Simulation summary

NaYOsH6 (F-43m) | G0W0@r2SCAN, before the exciton | calculated G0W0 band gap without excitonic effects 4.38 eV
dipotassium sodium aluminum hexafluoride (K2NaAlF6) (Fm-3m) | G0W0@r2SCAN, before the exciton | calculated G0W0 band gap without excitonic effects 12.34 eV
triclinic Mo4K2O13 | G0W0@r2SCAN, before the exciton | calculated G0W0 band gap without excitonic effects 5.36 eV
CsAlS2 (P-43m) | G0W0@r2SCAN, before the exciton | calculated G0W0 band gap without excitonic effects 5.49 eV